Q: What does DFT (r2SCAN) give for tetragonal MgHf2FeIr2Al2 (P-4m2)?
A: The total magnetic moment per atom is 0.00 Bohr magnetons per atom.

Task: estimate the DFT (r2SCAN) result for monoclinic Ba3Pu2MoO9 (P2/m).
Answer: total magnetic moment per atom 0.67 Bohr magnetons per atom

Q: What does r2SCAN+U give for trigonal CaMgNiF6 (P-31c)?
A: The total magnetic moment per atom is 0.22 Bohr magnetons per atom.

Task: estimate the r2SCAN+rVV10 result for orthorhombic Mg5ZnN4 (Pmmn).
Answer: total magnetic moment per atom 0.00 Bohr magnetons per atom

Q: What does r2SCAN+rVV10 give for monoclinic Ga4TeSe3 (Cm)?
A: The total magnetic moment per atom is 0.00 Bohr magnetons per atom.

Task: estimate the r2SCAN+rVV10 result for orthorhombic Al2HfSe5 (Pnma).
Answer: total magnetic moment per atom 0.00 Bohr magnetons per atom

Q: What does DFT (r2SCAN) give for hexagonal perovskite Ba3MgSb2O9?
A: The total magnetic moment per atom is 0.00 Bohr magnetons per atom.

Q: What does DFT (r2SCAN) give for tetragonal Ti2CrNiIr2Al2 (P-4m2)?
A: The total magnetic moment per atom is 0.12 Bohr magnetons per atom.